Calculated properties

Crystal & Space group & System & Functional & Result \\
\hline
tetragonal Nb-Au compound Nb$_{3}$Au$_{2}$ & I4/mmm, #139 & silicon-on-niobium substitution (Si$_\text{Nb}$) (next to 5 Au and 9 Nb), 6.67% Si substitution & PBEsol & DOS near E$_{F}$ (about ±0.4 eV) 0.655 states/eV per atom \\
tetragonal Ru-Co-Al compound Ru$_{5}$CoAl$_{6}$ & P4/mmm, #123 & neutral vacancy on the ruthenium sublattice (V$_\text{Ru}$) (site 1 of 3), 24 atoms per supercell & LDA & DOS near E$_{F}$ (about ±0.4 eV) 0.708 states/eV per atom \\
Mg12Zn2In3Ga & P-6 & +3% biaxial strain in the (10-10) plane, other dimensions held & r2SCAN & DOS near E$_{F}$ (about ±0.4 eV) 0.376 states/eV per atom; energy difference ΔE with respect to the unstrained lattice 12.20 meV atom⁻¹; avg. in-plane stress (+ = tension) 2.783 GPa \\
tetragonal Ca-Au-In compound Ca$_{5}$Au$_{4}$In & P4/mmm, #123 & - & PBEsol & DOS near E$_{F}$ (about ±0.4 eV) 0.555 states/eV per atom \\